Computed values

1. Mg2PtAl(0001) (No. 194): r2SCAN specific surface energy 0.88 J/m2
2. Hf2Cu (No. 12): r2SCAN interband contribution to ε_2 at 3 eV 13, interband contribution to ε_2 at 5 eV 7.9
3. Ag2CdSiTe4 (I-42m): HSE06 calculated E_g^dir 1.11 eV
4. GeC3Cl (No. 164): r2SCAN magnetic moment 0.00 μ_B/atom
5. Zr2Pd2SnGe (No. 6): r2SCAN number of 5p electrons per tin atom in filled states 3.1, occupied Sn 5p band center relative to the valence band maximum -2.42 eV, number of 4s electrons per germanium atom in filled states 1.4, occupied Ge 4s band center relative to the valence band maximum -8.51 eV, number of 4p electrons per germanium atom in filled states 3.2, occupied Ge 4p band center relative to the valence band maximum -2.44 eV
6. tin ditelluride (No. 186): r2SCAN+rVV10 unscreened Drude plasma energy 2.23 eV, minimum unscreened ħω_p over polarizations 2.09 eV, energy of the lowest-lying plasmon 15.78 eV, Q_LSP (−ε′/ε″) at 633 nm 0.00, solar absorptance α_s (opaque) 52 %, visible transmittance T_vis at a film thickness of 10 nm 41 %
7. titanium silicon carbide (No. 194): optB86b-vdW elastic stiffness coefficient c33 360 GPa, elastic stiffness coefficient c44 156 GPa, elastic stiffness coefficient c66 141 GPa
8. CuInSSe (No. 24), -2.25% uniaxial strain along [001]: LDA minimum optical phonon frequency ω_min at the Γ point (imaginary modes negative) 61.71 cm^-1
9. La2Ni4Ge3Si (No. 115): r2SCAN absorption cross section per unit volume of a small sphere in water from 400 to 700 nm 19 μm²/μm³, absorption cross section per unit volume of a small sphere in water from 700 to 1350 nm 7.8 μm²/μm³
10. CaCo5P3 (No. 63): r2SCAN compression modulus 174 GPa
11. AlGe3N5 (Cc): r2SCAN average volume per atom 13.0 A^3/atom
12. AgMgNiCl6 (No. 15): r2SCAN+U saturation magnetisation μ_0M_s 0.060 T, degree of spin polarisation at the Fermi energy 96 %